compound & symmetry & functional & remark & result \\
\hline
CoTa & Pm-3m & DFT-r2SCAN & - & unit cell volume 29.11 Å³; number of formula units Z 1; volume per atom 14.56 Å³ \\
Mg2S3TeZn2 & Pmmm & rev-vdW-DF2 & - & unit cell volume 152.4 Å³; number of formula units Z 1 \\
GeSi2O6 & C222 & MACE-MPA-0+D3(BJ) (machine-learned potential) & - & unit cell volume 263.6 Å³; number of formula units Z 2; volume per atom 14.64 Å³ \\
Ge4NdRh6 & P-6m2 & SevenNet-0 (machine-learned potential) & - & cell volume (11 atoms) 176.6 Å³; volume per atom 16.06 Å³ \\
PbS & F-43m & DFT-r2SCAN & - & unit cell volume (Z = 4) 286.9 Å³ \\
As2HgRa2 & Ibam & r2SCAN+rVV10 & - & unit-cell volume 697.4 Å³; number of atoms in the cell 20 \\
D019 SnTi3 & P63/mmc & vdW-DF3-opt1 & - & unit cell volume (8 atoms) 139.2 Å³ \\
Au2Ti3Zn4 & C2/m & DFT-r2SCAN & - & cell volume 282.2 Å³; number of atoms in the cell 18; volume per atom 15.68 Å³ \\
EuS & Fm-3m & MACE-MPA-0 (machine-learned potential) & - & cell volume V 201.0 Å³; number of atoms in the cell 8 \\
RbYbSe2 & R-3m & DFT-PBEsol & - & conventional cell volume (hexagonal axes, Z = 3) 343.9 Å³ \\
HfRu3Zr2 & P4/mmm & DFT-r2SCAN & - & volume of the conventional unit cell 102.9 Å³; number of atoms in the cell 6 \\
TlAuCl4 & C2/m & r2SCAN+rVV10 & - & unit cell volume (12 atoms) 332.3 Å³; volume per atom 27.69 Å³ \\
GaK2O4Y & P2/m & r2SCAN+rVV10 & - & cell volume V 111.5 Å³; number of atoms in the cell 8; volume per atom 13.93 Å³ \\
AgNa2Sb & Cmcm & r2SCAN+rVV10 & - & unit cell volume (16 atoms) 408.6 Å³ \\
TlBiS2 & R-3m & DFT-r2SCAN & - & volume of the conventional unit cell (hexagonal axes, 12 atoms) 327.6 Å³ \\
C2NiW2 & Imm2 & DFT-r2SCAN & - & volume of the unit cell 419.6 Å³; number of atoms in the cell 40 \\
AlB7N8 & Imm2 & GFN1-xTB (tight binding) & doubtful: it relaxed to a cell whose proportions differ from the given one's by over 8% & unit-cell volume (Z = 2) 345.1 Å³ \\
LaSbS3 & Pna21 & DFT-r2SCAN & - & unit cell volume (20 atoms) 487.4 Å³ \\
MoNbO4 & Cmmm & r2SCAN+U & - & volume of the conventional unit cell (Z = 2) 143.6 Å³; volume per atom 11.97 Å³ \\
AgORuS & R3m & DFT-PBE & - & unit cell volume (hexagonal axes) 174.8 Å³; number of formula units Z 3 \\
sulvanite Cu3NbS4 & P-43m & vdW-DF3-opt2 & - & unit cell volume 162.5 Å³; number of atoms in the cell 8 \\
C2CoLu & Amm2 & MACE-MPA-0 (machine-learned potential) & - & unit cell volume 92.04 Å³; number of formula units Z 2 \\
CoNiPt2 & Cmmm & EAM (force field) & - & unit cell volume 102.0 Å³; number of formula units Z 2 \\
TaMo & Pm-3m & DFT-PBE & - & volume of the conventional unit cell 33.72 Å³; number of atoms in the cell 2; volume per atom 16.86 Å³ \\